Calculated properties

* zirconium(I) chloride in R-3m, No. 166: r2SCAN+rVV10 conventional cell volume (hexagonal axes) 271.0 Å³, number of atoms in the cell 12, volume per atom 22.58 Å³
* MgZn3Te4 in I-42m: PET-MAD-S 1.6 (machine-learned potential) conventional cell volume 475.7 Å³, number of formula units Z 2, volume per atom 29.73 Å³
* MgZr2Au3 in P4/mmm, No. 123: SevenNet-l3i5 (machine-learned potential) conventional cell volume (6 atoms) 116.9 Å³
* InAlSe2S in Cc, No. 9: r2SCAN+rVV10 conventional cell volume 515.6 Å³, number of atoms in the cell 20
* Li3LaSb2 in P-3m1: LC-ωPBE conventional cell volume 135.6 Å³, number of formula units Z 1
* Nb2S5 in C2/m, No. 12: MACE-MPA-0 (machine-learned potential) conventional cell volume 373.7 Å³, number of formula units Z 2, volume per atom 26.69 Å³
* Sr2SnS4 in P21/m: r2SCAN conventional cell volume (14 atoms) 381.9 Å³, volume per atom 27.28 Å³
* CsAlGeO4 in Pma2: r2SCAN conventional cell volume 486.6 Å³, number of formula units Z 4
* Sc3Zn4Si4 in Immm: PBEsol conventional cell volume 350.3 Å³, number of formula units Z 2, volume per atom 15.92 Å³
* Au8Zn2Cd in C2/m: MACE-MPA-0 (machine-learned potential) conventional cell volume (Z = 2) 390.2 Å³, volume per atom 17.74 Å³
* MgZnO2 in R-3m, No. 166: MACE-MPA-0 (machine-learned potential) conventional cell volume (hexagonal axes) 118.8 Å³, number of formula units Z 3, volume per atom 9.900 Å³
* Cd2Re2O7 in Fd-3m, No. 227: r2SCAN0 conventional cell volume (Z = 8) 1048 Å³, volume per atom 11.91 Å³
* HfZrTaS6 in R3, No. 146: r2SCAN+D3(BJ) conventional cell volume (hexagonal axes, 27 atoms) 572.9 Å³
* Ti2AlN MAX phase: PBEsol conventional cell volume (Z = 2) 102.9 Å³
* Cd2ZnF6 in Immm, No. 71: LDA conventional cell volume 209.3 Å³, number of atoms in the cell 18
* DyBi2O4I in P4/mmm: r2SCAN conventional cell volume 148.0 Å³, number of atoms in the cell 8